{"formula": "Heusler AlNi2Mn", "xc": "DFT-LDA", "cell volume (16 atoms) [Å³]": 179.4}
{"formula": "LuSc2S4", "sg": "C2/m", "xc": "DFT (PBEsol)", "cell volume (14 atoms) [Å³]": 281.9}
{"formula": "VInSe2", "sg": "P-6m2, no. 187", "xc": "r2SCAN+rVV10", "cell volume (4 atoms) [Å³]": 87.76, "volume per atom [Å³]": 21.94}
{"formula": "InAlN2", "sg": "Pna21", "xc": "r2SCAN meta-GGA", "cell volume [Å³]": 203.5, "number of formula units Z": 4, "volume per atom [Å³]": 12.72}
{"formula": "PtNi2Ba3O9", "sg": "Pnma, no. 62", "xc": "r2SCAN+U", "cell volume [Å³]": 843.0, "number of atoms in the cell": 60}
{"formula": "TiHf2O6", "sg": "P4_2/mnm, no. 136", "xc": "DFT (PBEsol)", "cell volume [Å³]": 211.2, "number of formula units Z": 2}
{"formula": "M'-lutetium tantalate", "xc": "DFT (PBEsol)", "cell volume [Å³]": 140.8, "number of atoms in the cell": 12}
{"formula": "W3TaCN3", "sg": "P3m1, no. 156", "xc": "PET-OMat-S (machine-learned potential)", "cell volume (Z = 1) [Å³]": 84.51}
{"formula": "K4PbO3", "sg": "P21", "xc": "DFT (PBEsol)", "cell volume (Z = 2) [Å³]": 372.6, "volume per atom [Å³]": 23.29}
{"formula": "platinum diselenide", "sg": "Fd-3m, no. 227", "xc": "GFN1-xTB (tight binding)", "cell volume (Z = 16) [Å³]": 1063}
{"formula": "NiZrTiSi3", "sg": "Amm2, no. 38", "xc": "MACE-MPA-0 (machine-learned potential)", "cell volume (Z = 2) [Å³]": 183.2}
{"formula": "LiPtIn2", "sg": "Fm-3m", "xc": "vdW-DF", "cell volume [Å³]": 311.0, "number of atoms in the cell": 16}